Ag2InBS4 [I-4], (100) surface, 11.1 Å film
functional: r²SCAN+D4
E_vac − E_CBM: 3.6 eV

Ca₂CrHfO₆ [P2₁/c], (001) facet, terminated by 2 O, with CrHf beneath, from the bulk band edges
functional: r²SCAN+U
E_vac − E_CBM: 4.8 eV

TaMoReSe6 [Cm], sheet, 3 layers
functional: r²SCAN+D3(BJ)
remark: doubtful
E_vac − E_CBM: 4.3 eV

BaUTiO6 [P21/c], (011) surface, ending in O over O and Ba, from the bulk band edges
functional: r2SCAN
E_vac − E_CBM: 3.6 eV

CaAl2O4 [P21/m], (010) surface, ending in CaAl2O4 over CaAl2O4, from the bulk band edges
functional: r2SCAN
E_vac − E_CBM: -0.1 eV

Ca₄MgTe₅ [R-3m], (10-14) facet, terminated by Te (out of CaTe), with Ca (out of CaTe), Te (out of CaTe), Ca (out of CaTe) and MgTe beneath, from the bulk band edges
functional: r²SCAN+rVV10
E_vac − E_CBM: 3.7 eV

Ca₂FeN₂ [C2/m], (20-1) facet, Ca-terminated, with CaN₂ beneath, from the bulk band edges
functional: HSE06
E_vac − E_CBM: 1.2 eV

CuMg₂O₃ [C2/m], (20-1) facet, O-terminated, with Mg beneath, from the bulk band edges
functional: r2SCAN
E_vac − E_CBM: 3.1 eV

Rb2Pt(CN)4 [Imma], (001) surface, ending in 2 N over half a plane of Rb and 2 C, from the bulk band edges
functional: r2SCAN
E_vac − E_CBM: 3.7 eV

KBH4 [P42/nmc], (001) surface, 6.5 Å film
functional: MS2
E_vac − E_CBM: 0.7 eV

Fr4RbBr5 [Immm], (010) surface, 14.5 Å film
functional: HSE06
E_vac − E_CBM: 1.4 eV

BiAl₂S₄ [P4/nnc], (100) facet, terminated by 2 S, with BiAl₂ beneath, from the bulk band edges
functional: r2SCAN
E_vac − E_CBM: 3.9 eV